DFT results

magnesium indium aluminum oxide (MgInAlO4) [R3m]
functional: DFT-PBEsol
Debye temperature from elastic wave velocities: 555.0 K

CsCl-type CaPd [Pm-3m]
functional: DFT-PBEsol
Debye temperature from elastic wave velocities: 230.0 K

titanium chromium carbide (TiCrC2) [R-3m]
functional: DFT-PBEsol
Debye temperature from elastic wave velocities: 961.6 K

2H-gallium(III) phosphide
functional: DFT-PBEsol
Debye temperature from elastic wave velocities: 431.7 K
lab value: GaP (sphalerite, F-43m): Debye temperature = 446 K

TiAl3-type InPd3 [I4/mmm]
functional: DFT-PBEsol
Debye temperature from elastic wave velocities: 286.1 K

wurtzite magnesia [P63mc]
functional: DFT-PBEsol
Debye temperature from elastic wave velocities: 560.5 K
C11: 190.9 GPa
C12: 102.2 GPa
C13: 97.54 GPa
C33: 105.8 GPa
C44: 60.93 GPa
lab value: MgO (Fm-3m): Debye temperature = 946 K (calorimetric, low-temperature limit)

Na4Br3Cl [Pm-3m]
functional: DFT-PBE
Debye temperature from elastic wave velocities: 224.3 K

tantalum vanadium carbide (TaVC2) [P-6m2]
functional: DFT-r2SCAN
Debye temperature from elastic wave velocities: 515.5 K

Cu-Ru compound CuRu3 [P-6m2]
functional: DFT-PBEsol
Debye temperature from elastic wave velocities: 479.4 K

aluminum gallium nitride (AlGaN2) [I-42d]
functional: DFT-PBEsol
Debye temperature from elastic wave velocities: 726.0 K

corundum-type gallia
functional: DFT-PBEsol
Debye temperature from elastic wave velocities: 600.8 K
lab value: Ga2O3 (C2/m): Debye temperature = 738 K

marcasite-type OsP2 [Pnnm]
functional: DFT (LDA)
Debye temperature from elastic wave velocities: 564.0 K